Computed values

Compound  Space group  Method  Result
Lu3SbSe2  P-3m1  r²SCAN+rVV10  volume of the unit cell 141.8 Å³; number of formula units Z 1; volume per atom 23.64 Å³
CuIn2Sn  No. 225  PBE  volume of the unit cell 384.7 Å³; number of formula units Z 4; volume per atom 24.04 Å³
Rh13Ru3  No. 38  r2SCAN  volume of the unit cell 437.4 Å³; number of atoms in the cell 32
AuCoS2  No. 194  BLYP+U  volume of the unit cell 148.8 Å³; number of atoms in the cell 8
Ag2KSe2Tl  No. 164  HSE06  volume of the unit cell 164.6 Å³; number of formula units Z 1
MgO3Si  No. 155  PBEsol  volume of the unit cell (hexagonal axes, Z = 6) 261.6 Å³; volume per atom 8.719 Å³
Ga5N2P2As  F222  r2SCAN  volume of the unit cell 666.1 Å³; number of atoms in the cell 40
BaCuO2  P4/mmm  MACE-MPA-0 (machine-learned potential)  volume of the unit cell 62.54 Å³; number of formula units Z 1; volume per atom 15.64 Å³
CuP2Pa  No. 139  r2SCAN  volume of the unit cell 271.0 Å³; number of atoms in the cell 16
Bi4Pd4Zr3  No. 215  r2SCAN  volume of the unit cell (Z = 1) 267.7 Å³
RaMn2O4  P21/m  r²SCAN+U  volume of the unit cell (Z = 2) 203.6 Å³; volume per atom 14.54 Å³
YbCl2  Pbca  r2SCAN  volume of the unit cell 595.9 Å³; number of formula units Z 8